Calculated properties

Ti$_4$GaC$_2$Se [P$\bar{6}$m2]; DFT-r2SCAN; resistivity times mean free path along worst axis: 41.4 ×10⁻¹⁶ Ω m²
YbPtGe$_2$ [Immm]; DFT-r2SCAN; resistivity times mean free path along worst axis: 36.2 ×10⁻¹⁶ Ω m²
LaCo$_2$Si$_4$ [Pnma]; DFT-r2SCAN; resistivity times mean free path along worst axis: 103 ×10⁻¹⁶ Ω m²
LaNb$_2$N$_3$ [Immm]; DFT-r2SCAN; resistivity times mean free path along worst axis: 20.5 ×10⁻¹⁶ Ω m²
GdFeC$_2$ [Amm2]; DFT-r2SCAN; resistivity times mean free path along worst axis: 271 ×10⁻¹⁶ Ω m²
Ti$_6$In$_2$S [P$\bar{6}$2m]; DFT-r2SCAN; resistivity times mean free path along worst axis: 49.6 ×10⁻¹⁶ Ω m²
Y$_3$Bi$_2$Te [Immm]; r2SCAN+rVV10; resistivity times mean free path along worst axis: 28.7 ×10⁻¹⁶ Ω m²
CaNi$_{12}$B$_6$ [R$\bar{3}$m]; DFT-r2SCAN; resistivity times mean free path along worst axis: 14.6 ×10⁻¹⁶ Ω m²
La6RuAg2 [P21/c]; DFT-r2SCAN; resistivity times mean free path along worst axis: 39.7 ×10⁻¹⁶ Ω m²; spin polarisation of current: -7 %
BaIr$_2$Sn$_2$ [I4/mmm]; DFT-r2SCAN; resistivity times mean free path along worst axis: 12.9 ×10⁻¹⁶ Ω m²
Zr$_3$Cu$_4$P$_2$ [P$\bar{6}$2m]; DFT-r2SCAN; resistivity times mean free path along worst axis: 39.8 ×10⁻¹⁶ Ω m²
6H-perovskite Ba$_3$ZrIr$_2$O$_9$; DFT-r2SCAN; resistivity times mean free path along worst axis: 789 ×10⁻¹⁶ Ω m²
Sc$_3$IrGa$_5$ [Amm2]; DFT-r2SCAN; resistivity times mean free path along worst axis: 54.2 ×10⁻¹⁶ Ω m²
Y$_2$Ru$_3$Si$_5$ [P4/mnc]; DFT-r2SCAN; resistivity times mean free path along worst axis: 66.7 ×10⁻¹⁶ Ω m²
Yb$_3$Co$_2$H$_{12}$ [P$\bar{3}$m1]; DFT-r2SCAN; resistivity times mean free path along worst axis: 102 ×10⁻¹⁶ Ω m²; spin polarisation of current: 60 %
ZrTe2 [R-3m]; r2SCAN+rVV10; resistivity times mean free path along worst axis: 258 ×10⁻¹⁶ Ω m²
ZrRh$_4$Pt$_7$ [P$\bar{1}$]; DFT-r2SCAN; resistivity times mean free path along worst axis: 13.0 ×10⁻¹⁶ Ω m²
La6CoNi2 [P21/c]; DFT-r2SCAN; resistivity times mean free path along worst axis: 36.0 ×10⁻¹⁶ Ω m²
Y$_3$Sc$_4$Se$_8$ [C2/m]; DFT-r2SCAN; resistivity times mean free path along worst axis: 19.4 ×10⁻¹⁶ Ω m²
La$_5$RuAg$_4$ [P4/mmm]; DFT-r2SCAN; resistivity times mean free path along worst axis: 27.9 ×10⁻¹⁶ Ω m²; spin polarisation of current: 0.0 %
Ba$_4$RhO [Cmcm]; DFT-r2SCAN; resistivity times mean free path along worst axis: 167 ×10⁻¹⁶ Ω m²
Y$_4$CS [P2/m]; DFT-r2SCAN; resistivity times mean free path along worst axis: 130 ×10⁻¹⁶ Ω m²
Nb3CrFe8 [R3m]; DFT-r2SCAN; resistivity times mean free path along worst axis: 25.9 ×10⁻¹⁶ Ω m²; spin polarisation of current: -32 %
AlTa$_4$S$_8$ [P6$_3$/mmc]; DFT-r2SCAN; resistivity times mean free path along worst axis: 68.0 ×10⁻¹⁶ Ω m²